Calculations on Ba3Al2S6 (C2/c, No. 15) with r2SCAN and r2SCAN+rVV10 yield a static dielectric constant of 11.2.

With r2SCAN and r2SCAN+rVV10, we obtain for La5InTe8 (I-4, No. 82) a static dielectric constant of 24.5.

Calculations on Ca2RuH6 (Fm-3m, No. 225) with r2SCAN yield a static dielectric constant of 10.9.

Calculations on PtOF2 (Pca2_1, No. 29) with r2SCAN and r2SCAN+rVV10 yield a static dielectric constant of 7.0.